| Formula | Symmetry | Theory | Minimum optical phonon frequency ω_min at the Γ point (imaginary modes negative) [cm^-1] |
|---|---|---|---|
| LaPtNiGa | No. 160 | PET-OMat-S (machine-learned potential) | 81.45 |
| Hg3ZnSe4 | R3m | DFT (PBEsol) | 19.67 |